We ran r²SCAN+rVV10 on melt-quenched amorphous zinc aluminum gallium oxide (Al/(Zn+Al+Ga) = 0.31, Ga/(Zn+Al+Ga) = 0.29) (remark: a learned potential made the glass) and found that its Cahill–Pohl κ$_{min}$ at 300 K is 1.1 W/(m K), its Cahill-Pohl lower limit to the thermal conductivity at high T is 1.2 W/(m K), its v$_L$ is 5.68 km s⁻¹ and its shear wave speed is 3.01 km s⁻¹.
We ran r²SCAN+rVV10 on melt-quenched amorphous Se-As (9 at.% As, balance Se) (remark: a learned potential made the glass; its conductivities tend to be high) and found that its Cahill–Pohl κ$_{min}$ at 300 K is 0.23 W/(m K), its Cahill-Pohl lower limit to the thermal conductivity at high T is 0.23 W/(m K), its v$_L$ is 2.00 km s⁻¹ and its shear wave speed is 1.05 km s⁻¹.